Calculated properties

LaY2Pd9 [R-3m] by r2SCAN meta-GGA → real dielectric function ε1(633 nm) -2.5, dielectric loss factor ε″ at 633 nm wavelength 25
CaAuGa2 [Cmcm] by r2SCAN meta-GGA → real dielectric function ε1(633 nm) -2.9, dielectric loss factor ε″ at 633 nm wavelength 20
Na2Sr2Tl [I4/mmm] by r2SCAN meta-GGA → real dielectric function ε1(633 nm) -7.8, dielectric loss factor ε″ at 633 nm wavelength 5.0
Ac4NiRhBr2 [P2/m] by r2SCAN+rVV10 → real dielectric function ε1(633 nm) 1.8, dielectric loss factor ε″ at 633 nm wavelength 7.1
Ra4Au3 [C2/m] by r2SCAN meta-GGA → real dielectric function ε1(633 nm) -7.6, dielectric loss factor ε″ at 633 nm wavelength 9.7
Ba3Zn2Sn2 [C2/m] by r2SCAN meta-GGA → real dielectric function ε1(633 nm) 4.5, dielectric loss factor ε″ at 633 nm wavelength 14
Sc2Hf5Zr4 [C2/m] by r2SCAN meta-GGA → real dielectric function ε1(633 nm) -6.1, dielectric loss factor ε″ at 633 nm wavelength 16
Ti3In2Al [P4/mmm] by r2SCAN meta-GGA → real dielectric function ε1(633 nm) 2.2, dielectric loss factor ε″ at 633 nm wavelength 18
Zr5Fe4Ir [P4/mmm] by r2SCAN meta-GGA → real dielectric function ε1(633 nm) 2.1, dielectric loss factor ε″ at 633 nm wavelength 20
MgTaNi2 [P4/mmm] by r2SCAN meta-GGA → real dielectric function ε1(633 nm) -6.2, dielectric loss factor ε″ at 633 nm wavelength 15
MgZr2Ni [P4mm] by r2SCAN meta-GGA → real dielectric function ε1(633 nm) -6.1, dielectric loss factor ε″ at 633 nm wavelength 25
LuAg6O8Cl [Fm-3m] by r2SCAN meta-GGA → real dielectric function ε1(633 nm) 4.6, dielectric loss factor ε″ at 633 nm wavelength 6.8
Ta3MnB7 [Cmcm] by r2SCAN meta-GGA → real dielectric function ε1(633 nm) -5.9, dielectric loss factor ε″ at 633 nm wavelength 25
RhCuGa6 [Cmmm] by r2SCAN meta-GGA → real dielectric function ε1(633 nm) -11, dielectric loss factor ε″ at 633 nm wavelength 19
Sc2GaSb [Cmcm] by r2SCAN meta-GGA → real dielectric function ε1(633 nm) 6.1, dielectric loss factor ε″ at 633 nm wavelength 19
La3Ru4Ga4 [I-43m] by r2SCAN meta-GGA → real dielectric function ε1(633 nm) 3.0, dielectric loss factor ε″ at 633 nm wavelength 14
Y4Ni3Au [Pmm2] by r2SCAN meta-GGA → real dielectric function ε1(633 nm) -3.4, dielectric loss factor ε″ at 633 nm wavelength 18
Mg2Au6Al [P42/mnm] by r2SCAN meta-GGA → real dielectric function ε1(633 nm) -22, dielectric loss factor ε″ at 633 nm wavelength 13
Ca3Ni2Zn2P4 [P-3m1] by r2SCAN meta-GGA → real dielectric function ε1(633 nm) 6.0, dielectric loss factor ε″ at 633 nm wavelength 4.0
Sr2Pd2Ag [C2/c] by r2SCAN meta-GGA → real dielectric function ε1(633 nm) -2.3, dielectric loss factor ε″ at 633 nm wavelength 12
HfRu2RhB [P4/mmm] by r2SCAN meta-GGA → real dielectric function ε1(633 nm) 14, dielectric loss factor ε″ at 633 nm wavelength 16
RhCu2Zn3 [Cmmm] by r2SCAN meta-GGA → real dielectric function ε1(633 nm) -12, dielectric loss factor ε″ at 633 nm wavelength 13
Y6Ir5Al7 [P63/mcm] by r2SCAN meta-GGA → real dielectric function ε1(633 nm) 2.3, dielectric loss factor ε″ at 633 nm wavelength 21
Cu5Au7 [C2/m] by r2SCAN meta-GGA → real dielectric function ε1(633 nm) -9.9, dielectric loss factor ε″ at 633 nm wavelength 8.2